Computed values

Ac3N4Np (Pmn21) was studied in r2SCAN, where its total magnetic moment equals 0.00 μB per formula unit.
Within r2SCAN+D4, CdThBr6 (R3) is found to have a total magnetic moment of 0.00 μB per formula unit.
rhombohedral sodium niobium oxide (R3c) was studied in PBEsol, where its total magnetic moment equals 0.00 μB per formula unit.
Within r2SCAN, BaPt5Sr3 (Cmcm) is found to have a total magnetic moment of 0.00 μB per formula unit.
Cr2N5Ti3 (C2/m) was studied in LAK (remark: another spin order may be lower), where its total magnetic moment equals 4.20 μB per formula unit.
Within r2SCAN+rVV10, HfBeB (P63/mmc) is found to have a total magnetic moment of 0.00 μB per formula unit.
CrFeMn2Ta2 (C2/m) was studied in r2SCAN (remark: doubtful; another spin order may be lower), where its total magnetic moment equals 4.76 μB per formula unit.
Cr3Ir (Pm-3n) was studied in revPBE+D3 (remark: in its own antiferromagnetic order), where its total magnetic moment equals 0.00 μB per formula unit.
Within r2SCAN, Ge2NiTm (Cmcm) (remark: 4f moments left out) is found to have a total magnetic moment of 0.00 μB per formula unit.
Within rev-vdW-DF2, Fe2Ni3Ag (P4/mmm) (remark: another spin order may be lower) is found to have a total magnetic moment of 6.75 μB per formula unit.
Ruddlesden-Popper Sr3Fe2O6 (I4/mmm) was studied in r2SCAN+rVV10 (remark: not the ground state), where its total magnetic moment equals 9.39 μB per formula unit.
Within r2SCAN, actinium(III) oxide (Pbcn) is found to have a total magnetic moment of 0.00 μB per formula unit.